DFT results

DFT-HSE06 predicts that In on Hf's site next to La on Hf's site in monoclinic HfO2 (space group P21/c) (remark: the host may rearrange around In_Hf–La_Hf(+2); the host may rearrange around In_Hf(+1); the host may rearrange around La_Hf(+1)) has a binding energy of the complex (In_{Hf}⁺ + La_{Hf}⁺ → (In_{Hf}-La_{Hf})²⁺, positive if bound) of 0.99 eV.

PBE0 predicts that Sn replacing In adjacent to an O interstitial in bixbyite In₂O₃ (space group Ia3̄) has a binding energy of the complex (Sn_{In}⁺ + Oᵢ⁰ → (Sn_{In}-Oᵢ)⁺, positive if bound) of 0.07 eV and a binding energy of the complex (Sn_{In}⁺ + Oᵢ²⁻ → (Sn_{In}-Oᵢ)⁻, positive if bound) of 0.88 eV.